r²SCAN shifted to the HSE06 gap predicts that ytterbium arsenate (I4₁/amd) has an optical absorption edge at 1 μm⁻¹ (direct transitions only) of 5.07 eV, a theoretical absorption edge offset above Eg of 0.05 eV, an optical absorption edge at 10 μm⁻¹ (direct transitions only) of 5.99 eV, a direct absorption coefficient at 589 nm of 0.00 per μm and a photovoltaic efficiency limit of a 0.5 μm film from direct optical transitions of 0.0 %.

HSE06 gives LiNpRbS₃ (Cmcm) a theoretical minimum vertical gap between the valence and conduction bands of 2.80 eV.

r²SCAN+rVV10 shifted to the HSE06 gap predicts that C5H3N3OS (C2/c) has a long-wavelength limit of the optical refractive index n∞ of 1.92, an electronic contribution to the dielectric constant of 3.69, a 589 nm refractive index of 2.01, a zero-frequency electronic birefringence Δn(0) of 0.675, an optical anisotropy Δn (589 nm) of 0.800 and a reciprocal dispersive power of 13.

r2SCAN gives CaFMgNbO₄ (C2/c) a principal component of the electric field gradient at the calcium site of 4.89 ×10²¹ V/m², a Ca-site field-gradient asymmetry parameter of 0.36, an absolute value of the nuclear quadrupole coupling constant of calcium of 4.82 MHz, a max. NQR freq. (Ca) of 1.02 MHz, a principal component of the electric field gradient at the magnesium site of -0.85 ×10²¹ V/m² and a Mg-site field-gradient asymmetry parameter of 0.55.